With DFT-r2SCAN, we obtain for Ca3Au8Al3 [C2/m] a ΔE_hull of 3 meV per atom, an atomisation energy per atom of 3.87 eV per atom, a density of states at the Fermi level of 0.37 per eV per atom, a γ_band of 12.0 mJ/(mol K²), a mass density of 10.48 g/cm^3 and a formation energy with SOC of -0.714 eV per atom.
Calculations on Ba2Ni2Au [Immm] with DFT-r2SCAN yield a ΔE_hull of 181 meV per atom, an atomisation energy per atom of 3.52 eV per atom, a density of states at the Fermi level of 0.63 per eV per atom, a γ_band of 7.40 mJ/(mol K²), a mass density of 8.00 g/cm^3 and a formation energy with SOC of -0.165 eV per atom.
With DFT-r2SCAN, we obtain for Fe3Ir [P4/mmm] a ΔE_hull of 19 meV per atom, an atomisation energy per atom of 5.42 eV per atom, a density of states at the Fermi level of 0.34 per eV per atom, a γ_band of 3.20 mJ/(mol K²), a mass density of 11.79 g/cm^3 and a formation energy with SOC of -0.143 eV per atom.
With DFT-r2SCAN, we obtain for ScMnCu4In2 [P4/mmm] a ΔE_hull of 70 meV per atom, an atomisation energy per atom of 3.64 eV per atom, a density of states at the Fermi level of 0.32 per eV per atom, a γ_band of 6.00 mJ/(mol K²) and a mass density of 7.83 g/cm^3.
With DFT-r2SCAN, we obtain for Hf2TiAs3 [P-3m1] a ΔE_hull of 89 meV per atom, an atomisation energy per atom of 5.37 eV per atom, a density of states at the Fermi level of 0.42 per eV per atom, a γ_band of 6.00 mJ/(mol K²), a mass density of 9.14 g/cm^3 and a formation energy with SOC of -1.030 eV per atom.
With r2SCAN+U, we obtain for BaW6O18 [P6mm] a ΔE_hull of 18 meV per atom, a density of states at the Fermi level of 0.11 per eV per atom, a γ_band of 6.5 mJ/(mol K²) and a mass density of 7.06 g/cm^3.
Calculations on Mg4PdPt2 [R-3m] with DFT-r2SCAN yield a ΔE_hull of 20 meV per atom, an atomisation energy per atom of 3.96 eV per atom, a density of states at the Fermi level of 0.30 per eV per atom, a γ_band of 4.90 mJ/(mol K²), a mass density of 8.07 g/cm^3 and a formation energy with SOC of -0.741 eV per atom.
With DFT-r2SCAN, we obtain for Zr3Rh5Si2 [P4/mbm] a ΔE_hull of 79 meV per atom, an atomisation energy per atom of 6.32 eV per atom, a density of states at the Fermi level of 0.60 per eV per atom, a γ_band of 14.2 mJ/(mol K²) and a mass density of 8.81 g/cm^3.
Calculations on ZrNb3C4 [R-3m] with DFT-r2SCAN yield a ΔE_hull of 9 meV per atom, an atomisation energy per atom of 7.67 eV per atom, a density of states at the Fermi level of 0.34 per eV per atom, a γ_band of 6.40 mJ/(mol K²) and a mass density of 7.44 g/cm^3.
Calculations on Sc2NbCrC3 [Cmcm] with DFT-r2SCAN yield a ΔE_hull of 59 meV per atom, an atomisation energy per atom of 6.38 eV per atom, a density of states at the Fermi level of 0.34 per eV per atom, a γ_band of 5.53 mJ/(mol K²) and a mass density of 5.08 g/cm^3.
Calculations on CuMn2Se4 [Fd-3m] with DFT-r2SCAN yield a ΔE_hull of 0.0 meV per atom, an atomisation energy per atom of 3.57 eV per atom, a density of states at the Fermi level of 0.41 per eV per atom, a γ_band of 6.72 mJ/(mol K²) and a mass density of 5.69 g/cm^3.
With DFT-r2SCAN, we obtain for ScHf3Pd4 [Pm] a ΔE_hull of 19 meV per atom, an atomisation energy per atom of 5.66 eV per atom, a density of states at the Fermi level of 0.74 per eV per atom, a γ_band of 13.92 mJ/(mol K²), a mass density of 11.24 g/cm^3 and a formation energy with SOC of -0.722 eV per atom.